| compound | space group | system | functional | result |
|---|---|---|---|---|
| cubic Hf3ZrN4 | Pm-3m | - | r2SCAN | heat of formation -1.92 eV/atom |
| TaMo2S5Se | Cm | sheet, 1 layer | PBE+D3(BJ) | cleaving energy 0.59 J m⁻² |
| tetragonal Mn5ZrSi8O24 | P4/nbm | - | r2SCAN+U+rVV10 | theoretical density 3.99 g/cm^3; energy relative to the most stable decomposition products 23 meV atom⁻¹ |
| tetragonal Ga2AlP3 | I-4m2 | - | PBEsol | polycrystalline shear modulus in the Voigt-Reuss-Hill approximation 50.55 GPa; Young's modulus (Voigt–Reuss–Hill average) 126.7 GPa; C11 162.4 GPa; C12 32.30 GPa; C13 62.25 GPa |